* monoclinic Ti₄CaSr₃O₁₂ (space group C2, no. 5): r2SCAN+rVV10 unit-cell volume (40 atoms) 466.4 Å³, volume per atom 11.66 Å³